* orthorhombic perovskite AlScO$_{3}$, positive charge carriers (holes): r2SCAN + SOC 600 K Seebeck coefficient when doped to 1e+18 carriers per cubic centimeter 690 μV K⁻¹, 600 K Seebeck coefficient when doped to 1e+19 carriers per cubic centimeter 493 μV K⁻¹, 600 K Seebeck coefficient when doped to 1e+20 carriers per cubic centimeter 299 μV K⁻¹, 600 K Seebeck coefficient when doped to 1e+21 carriers per cubic centimeter 139 μV K⁻¹
* Sr$_{2}$BaAs$_{4}$ (Fdd2), electrons as charge carriers: r2SCAN + SOC (remark: The undoped crystal's own electrons and holes change the coefficient by 10 μV/K or more up to 10¹⁹ per cm³ at 900 K, and the second set's often at heavier doping and lower temperature too. Those values hang on the gap, and on giving electrons and holes the same relaxation time. r2SCAN usually makes a gap too narrow. HSE06 gives these bands a gap of 1.11 eV) 600 K Seebeck coefficient when doped to 1e+18 carriers per cubic centimeter -546 μV K⁻¹, 600 K Seebeck coefficient when doped to 1e+19 carriers per cubic centimeter -353 μV K⁻¹, 600 K Seebeck coefficient when doped to 1e+20 carriers per cubic centimeter -174 μV K⁻¹, 600 K Seebeck coefficient when doped to 1e+21 carriers per cubic centimeter -74 μV K⁻¹